[r²SCAN+rVV10] La5Sn2OSe (space group P4/mmm): field gradient Vzz (Sn) = 0.84 ×10²¹ V/m², field gradient's asymmetry (Sn) = 0.00, field gradient Vzz (O) = 6.18 ×10²¹ V/m², field gradient's asymmetry (O) = 0.00, quadrupole coupling size (O) = 3.82 MHz, highest NQR line (O) = 1.15 MHz
[PBE0] cubic indium oxide, Ga_In-N_O: binding energy (positive if they attract) (Ga_In(0) + N_O(+3) → Ga_In–N_O(+3)) = 0.94 eV, binding energy (positive if they attract) (Ga_In(0) + N_O(+2) → Ga_In–N_O(+2)) = 1.00 eV, binding energy (positive if they attract) (Ga_In(0) + N_O(+1) → Ga_In–N_O(+1)) = 0.60 eV, binding energy (positive if they attract) (Ga_In(0) + N_O(0) → Ga_In–N_O(0)) = 0.11 eV, binding energy (positive if they attract) (Ga_In(0) + N_O(-1) → Ga_In–N_O(-1)) = -0.02 eV
[r²SCAN+U] BiNiO3 (space group R3): highest phonon frequency = 557 cm-1, highest longitudinal phonon frequency at gamma = 555 cm-1, mean phonon frequency = 299 cm-1, Debye temperature of the mean phonon frequency = 574 K, widest phonon gap = 21 cm-1, zero point energy = 55.6 meV/atom
[LAK] ordered Sn0.5Ge1.5C (space group #156) (remark: doubtful: it includes the strain energy of another functional's geometry): formation energy = 0.68 eV/atom
[r²SCAN] ZrAu6In (space group #25): quadrupole coupling size (In) = 10.2 MHz, highest NQR line (In) = 1.69 MHz
[r²SCAN] CsLuHf2O6 (space group R-3): density = 6.32 g/cm³, energy above competing phases = 69 meV/atom, cohesive energy = 6.90 eV/atom
[PBEsol] nitinol (TiNi) (space group #129) (remark: without LO-TO splitting): highest zone-center phonon = 271 cm-1
[r²SCAN] dimanganese arsenide (Mn2As) (space group #129): states at the Fermi level = 0.42 per eV per atom
[HSE06] Mg3Ru2In2 (space group #166): bulk modulus = 93 GPa
[r²SCAN] V3Co3Pt2 (space group #47): Curie Weiss temperature = -764 K
[r²SCAN+U] PuSb4O12 (space group #204): field gradient Vzz (Pu) = 0.00 ×10²¹ V/m², field gradient Vzz (Sb) = -5.46 ×10²¹ V/m², field gradient's asymmetry (Sb) = 0.00, quadrupole coupling size (Sb) = 71.7 MHz, highest NQR line (Sb) = 21.5 MHz, field gradient Vzz (O) = 11.8 ×10²¹ V/m²
[r²SCAN+rVV10] CaZrTiN3 (space group P3m1): computed band gap = 0.00 eV